First-principles data

formula	space group	case	method	remark	result
Al2CO	R-3m	-	r²SCAN	-	hole effective mass mh* in the (001) plane 0.72 m₀
Mn3FeSe6	R3	-	r²SCAN	-	Fe magnetic moment -3.58 μ_B
PbMnZrO5	R-3	-	r2SCAN+U+rVV10	-	density 7.37 g/cm³; energy relative to competing phases 60 meV atom⁻¹
Sr2InTaO6	P21/c	at T = 600 K	r²SCAN	-	cubic-to-harmonic force ratio in percent at classical thermal displacements 21; percent of heat-carrying phonon scattering due to four-phonon processes 16; 100 × κC/(κP + κC) 30
CrFeGe2	P21	-	r²SCAN	-	formation energy 0.06 eV/atom
C28H46Pb	P-1	-	r2SCAN+rVV10	-	EFG tensor eigenvalue Vzz for Pb 22.3 ×10²¹ V/m²; Pb quadrupolar asymmetry parameter ηQ 0.57
Cr2PdAu6	C2/m	-	r²SCAN	-	net magnetization 0.00 μ_B/atom
CrB-type NiB(010)/orthorhombic Sr3Sn2O7(100)	-	-	r2SCAN+rVV10	-	shortest interatomic distance across the interface 2.16 Å; interface dipole potential 2.53 eV
Ca3ZnSn2	Pnma	-	r²SCAN	-	Zn–Sn nearest-neighbor distance 2.70 Å; Ca–Zn nearest-neighbor distance 3.12 Å
Gd2MgTiO6	P21/c	-	r²SCAN	-	formation energy -3.53 eV/atom
Rh6In2C	Fm-3m	-	r²SCAN	-	bulk modulus K 224 GPa
Y4Zn2InAl	R-3m	-	r²SCAN	-	occupation n_5p per In atom 2.7; centroid of the occupied In 5p PDOS (EF = 0) -1.87 eV; occupation n_3p per Al atom 2.6; centroid of the occupied Al 3p PDOS (EF = 0) -1.82 eV
o-Zr3N4	-	point defect S(N), 4c site (0.36, 0.25, 0.48)	r2SCAN with HSE06 band edges	further charges may be stable	E_CBM - E(+/0) 0.01 eV
hexagonal Si3N4(10-10)/tetragonal GeO2(100), coincidence cell 2	-	-	r2SCAN+rVV10	-	W_sep 1.12 J/m^2; shortest interatomic distance across the interface 1.75 Å; interface dipole potential 2.17 eV
CdMnS2	Cm	-1% biaxial strain in the (100) plane	GGA-PBEsol	-	length of lattice vector a 6.878 Å; b lattice parameter 3.968 Å; unit cell dimension c 6.840 Å; density 4.349 g/cm³; average nearest-neighbor distance ⟨dNN⟩ 2.384 Å; shortest Cd–neighbor distance in the first coordination shell 2.491 Å
C5N4	R3c	+3% equibiaxial strain in (11-20), other strain components zero	LDA	-	computed Eg^dir 6.031 eV
KPbIrH6	P3m1	-	PBEsol+SOC	doubtful: it includes the strain energy of another functional's geometry	formation energy -0.16 eV/atom
Zr6FeGa2	P-62m	(11-20) surface, ending in 2 Zr over FeGa2	r²SCAN	-	work function Φ 3.40 eV
SnNbO4	Cm	point defect Cu(i)	r2SCAN, against HSE06's band edges	-	deepest defect energy level (above the VBM or below the CBM, whichever is closer) 0.91 eV
Y12Cu6Al	Im-3	-	r²SCAN	-	EFG tensor eigenvalue Vzz for Y -3.48 ×10²¹ V/m²; Y quadrupolar asymmetry parameter ηQ 0.39; EFG tensor eigenvalue Vzz for Cu 7.18 ×10²¹ V/m²; Cu quadrupolar asymmetry parameter ηQ 0.86; Cu NQCC (absolute value) 38.2 MHz; max. NQR freq. (Cu) 21.3 MHz
La4CoO8	C2/c	-	r2SCAN+U	-	occupation n_5d per La atom 1.1; centre of gravity of the occupied La 5d states with respect to the top of the valence band -2.36 eV; occupation n_4f per La atom 0.2; centre of gravity of the occupied La 4f states with respect to the top of the valence band -1.52 eV; occupation n_3d per Co atom 6.9; centre of gravity of the occupied Co 3d states with respect to the top of the valence band -3.44 eV
Sc4Ru3Co	I4/mmm	(100) facet, 11.1 Å slab	r²SCAN	-	work function Φ 4.02 eV
La2Rh3Ir2B4	Fmmm	-	r²SCAN	-	average net Bader charge per La atom 1.56 e; average net Bader charge per Rh atom -0.40 e; average net Bader charge per Ir atom -0.82 e; average net Bader charge per B atom -0.07 e
CaO3	Aea2	-	r2SCAN+rVV10	-	density 3.08 g/cm³; energy relative to competing phases 83 meV atom⁻¹; cohesive energy per atom 4.29 eV/atom
ScZr4N5	I4/m	point defect Va(Sc)^{×}, Sc-rich regime	r²SCAN	-	unrelaxed E_form 4.21 eV; change in total magnetic moment 0.0 μ_B
NdRh2Si2	I4/mmm	-	r²SCAN	-	EFG tensor eigenvalue Vzz for Rh -2.44 ×10²¹ V/m²; Rh quadrupolar asymmetry parameter ηQ 0.00; EFG tensor eigenvalue Vzz for Si 1.57 ×10²¹ V/m²; Si quadrupolar asymmetry parameter ηQ 0.00
MoNi3/InAs(001) interface	-	-	r²SCAN	-	interfacial energy 0.84 J/m^2
Ba2FeRuO6	Fm-3m	-	r2SCAN+U and HSE06	-	highest LO frequency of the IR-active modes 680 cm^-1
In0.9Sn0.1Ox glass	-	-	r2SCAN+rVV10	a learned potential made the glass	density 6.86 g/cm³
C4H8AgBF4S2	P-1	-	r2SCAN+rVV10	-	hole effective mass at 2° from the a axis 1.3 m₀; mh* (2° from b*) 39 m₀
La2Ta3Si4	P21/c	-	r²SCAN	-	dNN(Si–Si) 2.56 Å; Ta–Si nearest-neighbor distance 2.59 Å; La–Si nearest-neighbor distance 2.92 Å
LaInPO	R-3m	at T = 300 K	r²SCAN	-	cubic-to-harmonic force ratio in percent at classical thermal displacements 18; percent of heat-carrying phonon scattering due to four-phonon processes 5; 100 × κC/(κP + κC) 2